DFT results

## HfNiZn<sub>2</sub> (Cmcm, #63)
r2SCAN meta-GGA results
distance between nearest zinc atoms: 2.37 Å
minimum nickel–zinc bond distance d<sub>min</sub>: 2.39 Å
minimum hafnium–nickel bond distance d<sub>min</sub>: 2.70 Å